| Formula | Symmetry | Theory | Result |
|---|---|---|---|
| Zr7Se12S2 | P-3 | r2SCAN+rVV10 | unit cell volume (21 atoms) 529.4 Å³ |
| ordered PuSb$_{0.75}$P$_{0.25}$ | Pm$\bar{3}$m | r2SCAN | volume of the conventional unit cell (8 atoms) 235.4 Å³; volume per atom 29.43 Å³ |
| BN | Fmm2 | r2SCAN+rVV10 | volume of the conventional unit cell (8 atoms) 70.82 Å³ |
| BCo$_{4}$Pr | P6/mmm | r2SCAN | cell volume (12 atoms) 155.9 Å³ |
| CuNiP$_{2}$Zr$_{4}$ | Pm | r2SCAN | cell volume V 135.2 Å³; number of formula units Z 1; volume per atom 16.90 Å³ |
| Na$_{2}$Po | Fm$\bar{3}$m | r2SCAN+rVV10 | unit-cell volume (12 atoms) 407.9 Å³ |
| NPdTi$_{2}$ | R$\bar{3}$m | PBEsol | conventional cell volume (hexagonal axes, Z = 3) 149.0 Å³ |
| Ba$_{3}$Pd$_{8}$ | P$\bar{4}$m2 | r2SCAN | unit-cell volume 245.0 Å³; number of atoms in the cell 11 |
| Au3ZnSn3 | R-3 | r2SCAN | cell volume V (hexagonal axes) 962.5 Å³; number of atoms in the cell 42 |
| B$_{2}$MgO$_{2}$Ti$_{2}$ | R$\bar{3}$m | r2SCAN | cell volume (hexagonal axes) 191.1 Å³; number of atoms in the cell 21; volume per atom 9.100 Å³ |
| Cu2Mn3O8 | C2/m | r2SCAN | cell volume 260.0 Å³; number of atoms in the cell 26 |
| BiLiO$_{3}$ | R$\bar{3}$c | PBE | cell volume V (hexagonal axes) 382.5 Å³; number of formula units Z 6 |
| CoMnO$_{6}$Sr$_{2}$ | P4/mmm | PBE | conventional cell volume 112.9 Å³; number of formula units Z 1 |
| Ca$_{8}$Li$_{16}$O$_{32}$Si$_{7}$ | I$\bar{4}$2m | HSE06 | unit cell volume (126 atoms) 1323 Å³; volume per atom 10.50 Å³ |
| RbMg4PAs2 | P4/mmm | HSE06 | unit cell volume (8 atoms) 203.6 Å³; volume per atom 25.45 Å³ |
| As$_{4}$CdGeIn$_{2}$ | I$\bar{4}$2m | HSE06 | cell volume (Z = 2) 429.7 Å³ |
| LaIrIn5 | P4/mmm | PBEsol | cell volume V 164.9 Å³; number of atoms in the cell 7 |
| Ga$_{2}$Ge$_{2}$O$_{7}$ | P2$_{1}$/c | r2SCAN | volume of the unit cell 264.2 Å³; number of atoms in the cell 22; volume per atom 12.01 Å³ |
| Ni$_{3}$Pt$_{4}$ | R3 | r2SCAN | unit-cell volume (hexagonal axes) 285.2 Å³; number of atoms in the cell 21; volume per atom 13.58 Å³ |
| GdRuSi | P4/nmm | r2SCAN | cell volume 117.7 Å³; number of formula units Z 2; volume per atom 19.61 Å³ |
| ClNa | - | r2SCAN+rVV10 | conventional cell volume (Z = 4) 169.4 Å³ |
| CoMgO$_{3}$ | Fddd | r2SCAN+U | volume of the unit cell (80 atoms) 800.8 Å³ |
| B2 AuZn | - | AM05 | unit cell volume 30.63 Å³; number of formula units Z 1 |
| CPTa$_{3}$ | Cmcm | SevenNet-l3i5 (machine-learned potential) | cell volume 285.0 Å³; number of formula units Z 4 |